First-principles data

N_Ge-Sb_Ge in α-Ge was studied in HSE06 (remark: shallow levels aren't counted), where its only stable charge equals 0 e.